Crystal  Symmetry  Method  Conduction-band effective mass along the lightest axis [m_0]  Largest principal electron effective mass [m_0]  m*_DOS (electrons) [m_0]  Electron effective density of states (Nc) at 300 K [cm^-3]  Effective hole mass [m_0]  Smallest eigenvalue of the hole effective mass tensor [m_0]
Cu2HgGeSe2S2  C2  HSE06+SOC  0.11  0.12  0.11  8.7e+17  0.53  0.28